Calculated properties

* intermetallic CaAuZn2Sn (space group I4mm, No. 107): MACE-MPA-0 (machine-learned potential) bulk modulus B 53 GPa
* intermetallic Ca2NiIr2 (space group Immm, No. 71): r²SCAN number of 3d electrons per nickel atom in filled states 8.9, barycentre of the filled part of the Ni 3d band referenced to the Fermi energy -1.43 eV, number of 5d electrons per iridium atom in filled states 8.3, barycentre of the filled part of the Ir 5d band referenced to the Fermi energy -2.96 eV